Calculations on PtTe in R-3m, #166 with HSE06+D3(BJ) yield a cell volume (hexagonal axes, 12 atoms) of 255.0 Å³.
With optB88-vdW, we obtain for lead chloride (PbCl2) in Fm-3m, #225 a cell volume of 348.9 Å³, a number of atoms in the cell of 12 and a volume per atom of 29.07 Å³.
Calculations on Sr7Mg16CuP16 in Cm with r2SCANh yield a cell volume (80 atoms) of 1834 Å³.
With DFT-HSE06, we obtain for InMg2Pt3 in P4/mmm, #123 a cell volume of 97.98 Å³, a number of atoms in the cell of 6 and a volume per atom of 16.33 Å³.
Calculations on Cs2SrPu2O7 in I4/mmm with DFT-r2SCAN yield a cell volume (Z = 2) of 441.8 Å³ and a volume per atom of 18.41 Å³.
With DFT-PBEsol, we obtain for Ga2CaC2 in P2/m, #10 a cell volume of 74.05 Å³, a number of atoms in the cell of 5 and a volume per atom of 14.81 Å³.
Calculations on magnesium carbonate (MgCO3) in Cmcm, #63 with r2SCAN+rVV10 yield a cell volume of 189.4 Å³ and a number of atoms in the cell of 20.
With DFT-PBEsol, we obtain for Mg2GeSiN4 in Pc, #7 a cell volume of 179.2 Å³, a number of atoms in the cell of 16 and a volume per atom of 11.20 Å³.
With r2SCAN+D3(BJ), we obtain for C4HN5 in P21/c, #14 a cell volume of 490.4 Å³ and a number of atoms in the cell of 40.
With BLYP+D3(BJ), we obtain for AuAgB2O4 in C2, #5 (remark: doubtful: it relaxed to a cell whose proportions differ from the given one's by over 8%) a cell volume of 201.3 Å³, a number of formula units Z of 2 and a volume per atom of 12.58 Å³.
With DFT-PBE, we obtain for Ta3SbO10 in P4mm a cell volume (14 atoms) of 267.4 Å³ and a volume per atom of 19.10 Å³.
Calculations on Ni2GaO4 in Fd-3m with DFT-r2SCAN yield a cell volume of 549.4 Å³, a number of formula units Z of 8 and a volume per atom of 9.810 Å³.